First-principles data

BiInS₃ [Cmc2₁]; DFT-LDA; formation energy -0.5 eV per atom
O₆SnV₂ [C2/m]; r2SCAN+U; formation energy -2.3 eV per atom
Li₂NpPb₃S₆ [C2/m]; DFT (r2SCAN); formation energy -1.2 eV per atom
C₃Nb₂W₂ [C2/m]; RPA@r2SCAN; formation energy -0.3 eV per atom
C₄Si₂TaW [P3m1]; DFT (PBEsol); formation energy 0.1 eV per atom
Ti2NbAl [Cmcm]; DFT (r2SCAN); formation energy -0.3 eV per atom
FeMnSn [Pnma]; DFT (r2SCAN); formation energy 0.1 eV per atom
Hg3Zn2Te5 [R3m]; DFT (r2SCAN); formation energy -0.3 eV per atom
BaSnS2 [P21/c]; r2SCANh; formation energy -1.5 eV per atom
Au₂Ba₂OSr₂ [I4/mmm]; TM (remark: doubtful: it includes the strain energy of another functional's geometry); formation energy -1.0 eV per atom
Au₃Li₂ [P4/m]; DFT-LDA; formation energy -0.5 eV per atom
CdMg₃STe₃ [R3m]; DFT (PBEsol); formation energy -0.8 eV per atom